MgRuP in No. 62 was studied in r2SCAN, where its maximum ρλ over the transport axes equals 25.6 ×10⁻¹⁶ Ω m².
Within r2SCAN, Sr2PtCuIn4 in Amm2 is found to have a maximum ρλ over the transport axes of 23.1 ×10⁻¹⁶ Ω m².
Within r2SCAN, MoCrC in P21/c is found to have a maximum ρλ over the transport axes of 27.3 ×10⁻¹⁶ Ω m².
Sr2PdCuN in No. 123 was studied in r2SCAN, where its maximum ρλ over the transport axes equals 128 ×10⁻¹⁶ Ω m².
Hf2NiRu in P4/mmm was studied in r2SCAN, where its maximum ρλ over the transport axes equals 20.3 ×10⁻¹⁶ Ω m².
Within r2SCAN, CaPdIn6 in P4/mmm is found to have a maximum ρλ over the transport axes of 20.4 ×10⁻¹⁶ Ω m².
Within r2SCAN, Fe2CoIr5 in No. 139 is found to have a maximum ρλ over the transport axes of 12.2 ×10⁻¹⁶ Ω m².
Within r2SCAN, hollandite KIr4O8 in C2/m is found to have a maximum ρλ over the transport axes of 302 ×10⁻¹⁶ Ω m².
Sr2MgAg7 in P-4m2 was studied in r2SCAN, where its maximum ρλ over the transport axes equals 16.6 ×10⁻¹⁶ Ω m².
Y3ZnIn2 in No. 123 was studied in r2SCAN, where its maximum ρλ over the transport axes equals 35.8 ×10⁻¹⁶ Ω m².
NiAmAtO6 in No. 149 was studied in r²SCAN+U, where its maximum ρλ over the transport axes equals 860 ×10⁻¹⁶ Ω m² and its transport spin polarization Pt equals 98 %.
Within r2SCAN, LaYPd5Ge2 in No. 123 is found to have a maximum ρλ over the transport axes of 23.8 ×10⁻¹⁶ Ω m².
Mg6Ga12Sn in No. 148 was studied in r2SCAN, where its maximum ρλ over the transport axes equals 16.1 ×10⁻¹⁶ Ω m².
Pd5Cu5Au2 in No. 12 was studied in r2SCAN, where its maximum ρλ over the transport axes equals 13.3 ×10⁻¹⁶ Ω m².
AgZn2Al in R-3m was studied in r2SCAN, where its maximum ρλ over the transport axes equals 11.3 ×10⁻¹⁶ Ω m².
Within r2SCAN, La3Ni2Al3 in No. 63 is found to have a maximum ρλ over the transport axes of 27.5 ×10⁻¹⁶ Ω m².